Computed values

According to r2SCAN, ScAu<sub>4</sub>Zn<sub>6</sub> in P-6m2 has a lightness (L*) of 88, a CIELAB a* of 1, a CIE b* of 2 and a chroma (C*<sub>ab</sub>) of 2.
At the r2SCAN level, Zr<sub>3</sub>Pd<sub>4</sub>Zn<sub>4</sub> in Immm shows a lightness (L*) of 81, a CIELAB a* of 0.00, a CIE b* of 8 and a chroma (C*<sub>ab</sub>) of 8.